Computed values

When Bi3Ru2Co4Mn3 [Imm2] is calculated with PBEsol+DMFT, the largest lasting moment of a d shell in the paramagnet is 3.713 μB and the largest instantaneous moment of a d shell is 3.829 μB.
When NbZrSe4 [P2/m] is calculated with PBEsol+DMFT, the largest lasting moment of a d shell in the paramagnet is 0.214 μB, the largest instantaneous moment of a d shell is 1.706 μB and the mass enhancement of the quasiparticles is 1.113.